First-principles data

## Cs2Zr(BO3)2 (R-3m)
r²SCAN+rVV10 results
density of states effective mass for electrons: 1.1 m₀
NC (300 K): 2.9e+19 cm^-3
energy separation to the next conduction band: 0.86 eV
effective mass (holes): 1.9 m₀
density of states effective mass of holes: 3.6 m₀
valence band effective density of states Nv at room temperature: 1.7e+20 cm^-3

## Ca2Cr2O7 (P-1)
r²SCAN+U results
density of states effective mass for electrons: 5.6 m₀
NC (300 K): 3.3e+20 cm^-3
separation between the lowest conduction band and the next one of the same spin: 0.11 eV
energy of the opposite-spin conduction band minimum above the CBM: 0.94 eV
effective mass (holes): 4.4 m₀
density of states effective mass of holes: 2.9 m₀

## olivine LiCoAsO4
r²SCAN+U results
density of states effective mass for electrons: 0.48 m₀
NC (300 K): 8.4e+18 cm^-3
separation between the lowest conduction band and the next one of the same spin: 0.32 eV
effective mass (holes): 3.6 m₀
density of states effective mass of holes: 4.2 m₀
valence band effective density of states Nv at room temperature: 2.1e+20 cm^-3

## C14H14S2 (P21)
r²SCAN+rVV10 results
density of states effective mass for electrons: 13 m₀
NC (300 K): 1.2e+21 cm^-3
energy separation to the next conduction band: 0.00 eV
effective mass (holes): 44 m₀
density of states effective mass of holes: 25 m₀
valence band effective density of states Nv at room temperature: 3.1e+21 cm^-3

## Sr(SCN)2 (C2/c)
r²SCAN results
density of states effective mass for electrons: 5.8 m₀
NC (300 K): 3.5e+20 cm^-3
energy separation to the next conduction band: 0.00 eV
effective mass (holes): 2.1 m₀
density of states effective mass of holes: 4.8 m₀
valence band effective density of states Nv at room temperature: 2.6e+20 cm^-3

## C12H13N3O4S (P-1)
r²SCAN+rVV10 results
density of states effective mass for electrons: 6.9 m₀
NC (300 K): 4.5e+20 cm^-3
energy separation to the next conduction band: 0.20 eV
effective mass (holes): 17 m₀
density of states effective mass of holes: 9.2 m₀
valence band effective density of states Nv at room temperature: 7e+20 cm^-3

## C20H20Br2CuN4O4 (P-1)
r²SCAN+rVV10 results
density of states effective mass for electrons: 14 m₀
NC (300 K): 1.3e+21 cm^-3
separation between the lowest conduction band and the next one of the same spin: 1.38 eV
density of states effective mass of holes: 13 m₀
valence band effective density of states Nv at room temperature: 1.2e+21 cm^-3
ΔE to next VB (same spin): 0.61 eV

## C14H10N4O4 (P-1)
r²SCAN+rVV10 results
density of states effective mass for electrons: 4.6 m₀
NC (300 K): 2.5e+20 cm^-3
energy separation to the next conduction band: 0.06 eV
effective mass (holes): 36 m₀
density of states effective mass of holes: 23 m₀
valence band effective density of states Nv at room temperature: 2.7e+21 cm^-3

## CuMn2(PO4)3 (P-1)
r²SCAN+U results
density of states effective mass for electrons: 6.4 m₀
NC (300 K): 4.1e+20 cm^-3
separation between the lowest conduction band and the next one of the same spin: 1.75 eV
energy of the opposite-spin conduction band minimum above the CBM: 0.60 eV
effective mass (holes): 30 m₀
density of states effective mass of holes: 10 m₀

## C8H17N5O2 (P-1)
r²SCAN+rVV10 results
density of states effective mass for electrons: 6.4 m₀
NC (300 K): 4.1e+20 cm^-3
energy separation to the next conduction band: 0.07 eV
effective mass (holes): 5.5 m₀
density of states effective mass of holes: 6.8 m₀
valence band effective density of states Nv at room temperature: 4.4e+20 cm^-3

## Cs2PdSe8 (I41/acd)
r²SCAN+rVV10 results
density of states effective mass for electrons: 1.6 m₀
NC (300 K): 5.3e+19 cm^-3
energy separation to the next conduction band: 0.00 eV
effective mass (holes): 1.9 m₀
density of states effective mass of holes: 3.4 m₀
valence band effective density of states Nv at room temperature: 1.6e+20 cm^-3

## C6H5FN2O (P21/c)
r²SCAN+rVV10 results
density of states effective mass for electrons: 6.4 m₀
NC (300 K): 4e+20 cm^-3
energy separation to the next conduction band: 0.00 eV
effective mass (holes): 3.6 m₀
density of states effective mass of holes: 4.0 m₀
valence band effective density of states Nv at room temperature: 2e+20 cm^-3

## Na2BaMnI6 (R3)
r²SCAN+U+rVV10 results
density of states effective mass for electrons: 4.5 m₀
NC (300 K): 2.4e+20 cm^-3
separation between the lowest conduction band and the next one of the same spin: 0.07 eV
effective mass (holes): 11 m₀
density of states effective mass of holes: 13 m₀
valence band effective density of states Nv at room temperature: 1.2e+21 cm^-3

## Pa2TeO8 (C2/m)
r²SCAN results
density of states effective mass for electrons: 1.8 m₀
NC (300 K): 6.1e+19 cm^-3
energy separation to the next conduction band: 0.59 eV
effective mass (holes): 1.9 m₀
density of states effective mass of holes: 2.1 m₀
valence band effective density of states Nv at room temperature: 7.8e+19 cm^-3

## BiCrSbO6 (P42nm)
r²SCAN+U results
density of states effective mass for electrons: 1.3 m₀
NC (300 K): 3.6e+19 cm^-3
separation between the lowest conduction band and the next one of the same spin: 0.25 eV
effective mass (holes): 3.0 m₀
density of states effective mass of holes: 8.8 m₀
valence band effective density of states Nv at room temperature: 6.6e+20 cm^-3

## Ba2Cu7(AsO4)6 (P-1)
r²SCAN results
density of states effective mass for electrons: 8.1 m₀
NC (300 K): 5.8e+20 cm^-3
separation between the lowest conduction band and the next one of the same spin: 0.03 eV
energy of the opposite-spin conduction band minimum above the CBM: 0.02 eV
effective mass (holes): 14 m₀
density of states effective mass of holes: 5.9 m₀

## TlI3 (Pnma)
r²SCAN+rVV10 results
density of states effective mass for electrons: 1.9 m₀
NC (300 K): 6.4e+19 cm^-3
energy separation to the next conduction band: 0.00 eV
effective mass (holes): 1.2 m₀
density of states effective mass of holes: 3.1 m₀
valence band effective density of states Nv at room temperature: 1.3e+20 cm^-3

## LiCaNpN3 (P21/m)
r²SCAN results
density of states effective mass for electrons: 15 m₀
NC (300 K): 1.4e+21 cm^-3
separation between the lowest conduction band and the next one of the same spin: 0.04 eV
effective mass (holes): 17 m₀
density of states effective mass of holes: 14 m₀
valence band effective density of states Nv at room temperature: 1.3e+21 cm^-3

## KGaH4 (Pnma)
r²SCAN results
density of states effective mass for electrons: 2.5 m₀
NC (300 K): 1e+20 cm^-3
energy separation to the next conduction band: 0.00 eV
effective mass (holes): 1.8 m₀
density of states effective mass of holes: 4.3 m₀
valence band effective density of states Nv at room temperature: 2.2e+20 cm^-3

## CaAl2F8 (C2/c)
r²SCAN results
density of states effective mass for electrons: 0.59 m₀
NC (300 K): 1.1e+19 cm^-3
energy separation to the next conduction band: 1.49 eV
effective mass (holes): 7.2 m₀
density of states effective mass of holes: 6.9 m₀
valence band effective density of states Nv at room temperature: 4.5e+20 cm^-3

## C16H12Cl2O3 (Cc)
r²SCAN+rVV10 results
density of states effective mass for electrons: 11 m₀
NC (300 K): 9.2e+20 cm^-3
energy separation to the next conduction band: 0.00 eV
density of states effective mass of holes: 15 m₀
valence band effective density of states Nv at room temperature: 1.5e+21 cm^-3
energy spacing of the two uppermost valence bands: 0.00 eV

## C14H8Cl2N2O (P-1)
r²SCAN+rVV10 results
density of states effective mass for electrons: 3.6 m₀
NC (300 K): 1.7e+20 cm^-3
energy separation to the next conduction band: 0.05 eV
effective mass (holes): 3.4 m₀
density of states effective mass of holes: 5.3 m₀
valence band effective density of states Nv at room temperature: 3.1e+20 cm^-3

## CsKZn2Sb2 (P-3m1)
r²SCAN+rVV10 results
density of states effective mass for electrons: 1.1 m₀
NC (300 K): 2.7e+19 cm^-3
energy separation to the next conduction band: 0.07 eV
effective mass (holes): 0.35 m₀
density of states effective mass of holes: 0.93 m₀
valence band effective density of states Nv at room temperature: 2.3e+19 cm^-3

## ScTiTaO6 (P42nm)
r²SCAN results
density of states effective mass for electrons: 7.5 m₀
NC (300 K): 5.1e+20 cm^-3
energy separation to the next conduction band: 0.12 eV
effective mass (holes): 2.1 m₀
density of states effective mass of holes: 2.1 m₀
valence band effective density of states Nv at room temperature: 7.7e+19 cm^-3